Rb1 Te2 Y1 (P6₃/mmc, No. 194) was studied in DFT (r2SCAN), where its incompressibility equals 30 GPa.